First-principles data

Task: estimate the r2SCAN meta-GGA result for YCuZrS4 (Imma).
Answer: energy separation between the two highest valence bands 0.05 eV